Compound; Space group; Case; Functional; Remark; Result
CrCoPt2; P4/mmm; -; r2SCAN; -; "one-dimensional r.m.s. amplitude of vibration of chromium atoms at 298 K 0.067 Å; one-dimensional r.m.s. amplitude of vibration of cobalt atoms at 298 K 0.068 Å; one-dimensional r.m.s. amplitude of vibration of platinum atoms at 298 K 0.061 Å"
MgSiP2; Pna21; -; r2SCAN; -; "one-dimensional r.m.s. amplitude of vibration of magnesium atoms at 0 K 0.060 Å; one-dimensional r.m.s. amplitude of vibration of silicon atoms at 0 K 0.049 Å; one-dimensional r.m.s. amplitude of vibration of phosphorus atoms at 0 K 0.050 Å"
HfNbC2; R-3m; -; r2SCAN; -; "hafnium 5d occupation number per atom 2.8; niobium 4d occupation number per atom 3.8; carbon 2p occupation number per atom 3.3; EF-referenced center of mass of the occupied C 2p partial DOS -3.90 eV"
As in place of Si at the interface of C54-TiSi2(010) on Si(001); -; 1.35×10¹⁴ per cm²; HSE06; "the contact is strongly strained; an idealized interface; the same calculation in r2SCAN failed its lab check"; "segregation energy from bulk Si -1.03 eV; interface segregation energy relative to bulk C54-TiSi2 -0.22 eV; partition energy between C54-TiSi2 and Si (E in C54-TiSi2 minus E in Si) -0.81 eV"
CaMg4Sn2; P4_2/mnm; -; r2SCAN; -; average interband dielectric loss factor ε″ over the 800–2500 nm band 28
(ClO2)BF4; Cc; -; r2SCAN+rVV10; -; "Vzz(B) -0.38 ×10²¹ V/m²; B quadrupolar asymmetry parameter ηQ 0.86; magnitude of e²qQ/h at the B site 0.376 MHz; highest zero-field quadrupole resonance frequency of the B nuclei 0.210 MHz; Vzz(Cl) -19.5 ×10²¹ V/m²; Cl quadrupolar asymmetry parameter ηQ 0.21"
ordered W2.5Mo0.5Al; P-4m2; -; r2SCAN; metallic, and in good metals electrons carry most of the heat; "electron thermal conductivity ke at 300 K (WF law) 32 W m⁻¹ K⁻¹; Pugh's ductility index (B/G) 1.75; longitudinal elastic wave velocity (vl) 5.65 km/s; sound velocity vT (shear mode) 3.22 km/s; mean sound velocity vm 3.58 km/s; T_Debye 429 K; minimum lattice thermal conductivity 1.1 W m⁻¹ K⁻¹"
Sr6TeSe2S3; C2/m; -; r2SCAN+rVV10; -; "Pugh's ductility index (B/G) 1.52; longitudinal elastic wave velocity (vl) 4.62 km/s; sound velocity vT (shear mode) 2.73 km/s; mean sound velocity vm 3.03 km/s; T_Debye 291 K; minimum lattice thermal conductivity 0.58 W m⁻¹ K⁻¹"
La2TeF4; R-3m; T = 300 K; r2SCAN; -; "frequency at 50% cumulative lattice thermal conductivity 60 cm-1; frequency at 90% cumulative lattice thermal conductivity 139 cm-1"
Rh2Zn2Ga; P4/mbm; -; r2SCAN; -; "average Bader charge of Rh -0.65 e; average Bader charge of Zn 0.41 e; average Bader charge of Ga 0.49 e"
6H-perovskite Ba3BiRu2O9; -; (001) surface, terminated by a half layer of Bi, with O beneath; r2SCAN; -; "position of filled surface states above the valence band edge 0.19 eV; isotropic surface stress f (tensile positive) 0.9 N/m"
ZrMoN2; Pnma; -; r2SCAN; -; "r2SCAN BTE mean free path Λ50 at 50% thermal conductivity accumulation at 300 K 32.0 nm; four-phonon (4ph) share of scattering among the phonons responsible for heat transport at 300 K from the Peierls–Boltzmann equation in r2SCAN 3.0 %"
ordered SrAgSb0.5P0.5; P-6m2; T = 600 K; r2SCAN+rVV10; -; "cutoff frequency for 50% of the phonon heat transport in 100 nm grains 46 cm-1; cutoff frequency for 90% of the phonon heat transport in 100 nm grains 137 cm-1"
ScMgZr2; P4/mmm; -; r2SCAN; -; "ħω_p 2.90 eV; root-mean-square Fermi velocity 2.38 ×10⁵ m/s; bulk resistivity × electron mean free path 15.8 ×10⁻¹⁶ Ω m²; lowest free-carrier plasma energy 1.81 eV; ωp,max 3.31 eV; ρλ product along the best axis 12.2 ×10⁻¹⁶ Ω m²"
Sr3Cu4O8; Ibam; -; r2SCAN+U; -; cell volume per atom 13.7 A^3/atom
ordered Cd2Sn0.5Ge0.5O4; F-43m; neutral tin-site vacancy (V_Sn), cell size N_atoms = 56; Hartree-Fock; -; "net spin magnetization integrated over the cell 4 μ_B; largest on-site spin moment 0.908 μ_B"